PBE predicts that CuBiOTe (P4/nmm) has a cell volume V (Z = 2) of 160.5 Å³ and a volume per atom of 20.06 Å³.

r²SCAN+D3(BJ) gives ZrMo2O8 (P-3m1) (remark: doubtful: two programs disagree under rVV10) a conventional cell volume (Z = 1) of 174.4 Å³ and a volume per atom of 15.85 Å³.

PET-OMat-S (machine-learned potential) predicts that ZrV3C4 (Pmm2) (remark: doubtful: it relaxed to a cell whose proportions differ from the given one's by over 8%) has a unit cell volume (Z = 1) of 99.61 Å³.

r2SCAN predicts that Li5H (I4/mmm) has a cell volume V (Z = 2) of 193.1 Å³.

r2SCAN gives Zr4ON3 (Cmmm) a volume of the unit cell of 193.8 Å³ and a number of formula units Z of 2.

PET-OMat-S (machine-learned potential) gives RbBiV2O6 (I-42m) a cell volume V (Z = 2) of 243.1 Å³.

SevenNet-l3i5 (machine-learned potential) predicts that TiNi4S4 (I-42m) has a volume of the conventional unit cell of 282.9 Å³, a number of atoms in the cell of 18 and a volume per atom of 15.72 Å³.

r²SCAN+rVV10 gives C26H30Cu2N4O10 (P-1) a unit cell volume (Z = 1) of 659.5 Å³.

PBE predicts that Hf2Mo3SiCN3 (Imm2) has a cell volume V of 258.1 Å³ and a number of atoms in the cell of 20.

LDA gives VNbCO (R3m) a unit cell volume (hexagonal axes) of 120.6 Å³ and a number of formula units Z of 3.

MACE-MPA-0 (machine-learned potential) predicts that Ba2BiTaO6 (P4/mmm) has a unit-cell volume of 163.6 Å³ and a number of formula units Z of 1.

r²SCAN+D3(BJ) predicts that TiHf2TaSe8 (C2/m) has a unit cell volume of 563.3 Å³ and a number of atoms in the cell of 24.

r2SCAN gives Hg6In5 (P4/mmm) a unit-cell volume (Z = 1) of 288.3 Å³.

PET-OMat-S (machine-learned potential) gives AuInAg2 (P4/mmm) a volume of the unit cell of 77.35 Å³ and a number of formula units Z of 1.

PBEsol predicts that L12 ZrRh3 (Pm-3m) has a unit-cell volume (Z = 1) of 59.51 Å³.

PBE predicts that MnSe (R3m) has a cell volume V (hexagonal axes, Z = 9) of 363.8 Å³ and a volume per atom of 20.21 Å³.